TaRhCo (space group P6_3/mmc, hexagonal) by DFT-PBEsol -> cell volume 80.98 Å³, number of formula units Z 2